Simulation summary

Task: estimate the PBEsol+DMFT result for Ru3AlNi2 in P3m1, trigonal.
Answer: Sommerfeld coefficient 13.566 mJ/(mol K²)

Task: estimate the PBEsol+DMFT result for MoAl in P4/nmm.
Answer: Sommerfeld coefficient 2.382 mJ/(mol K²)

Task: estimate the PBEsol+DMFT result for the RuPt3 (110) surface in P4/mmm, tetragonal (film thickness 3.9 Å) (remark: doubtful: the k-mesh, or the interpolation on it, may be too coarse).
Answer: Sommerfeld coefficient 9.692 mJ/(mol K²)

Task: estimate the PBEsol+DMFT result for MnGaSi in I4/mmm.
Answer: Sommerfeld coefficient 6.042 mJ/(mol K²)

Q: What does PBEsol+DMFT give for HfNbSn in I4/mmm, tetragonal?
A: The Sommerfeld coefficient is 4.110 mJ/(mol K²).

Q: What does PBEsol+DMFT give for BaSrNi2Zn2Ge4 in C222?
A: The Sommerfeld coefficient is 13.57 mJ/(mol K²).

Q: What does PBEsol+DMFT give for Zn2Ni12CuAg in Cmmm (-1.5% biaxial strain in the (001) plane)?
A: The Sommerfeld coefficient is 170.2 mJ/(mol K²).

Q: What does PBEsol+DMFT give for Ti2InB2 in Cmmm?
A: The Sommerfeld coefficient is 5.905 mJ/(mol K²).

Q: What does PBEsol+DMFT give for SrPbCuO3 in C2/c, monoclinic?
A: The Sommerfeld coefficient is 1.128 mJ/(mol K²).

Task: estimate the PBEsol+DMFT result for HfZrCo2Ni2In2 in P-4m2, tetragonal.
Answer: Sommerfeld coefficient 36.328 mJ/(mol K²)

Q: What does PBEsol+DMFT give for ScPd2Ga4 in R-3m?
A: The Sommerfeld coefficient is 6.062 mJ/(mol K²).

Q: What does PBEsol+DMFT give for CrFeSi2 in Fm-3m, cubic?
A: The Sommerfeld coefficient is 17.468 mJ/(mol K²).